Calculated properties

* CsPd5AlS2 (P4/mmm): r2SCAN meta-GGA unit cell volume (9 atoms) 171.7 Å³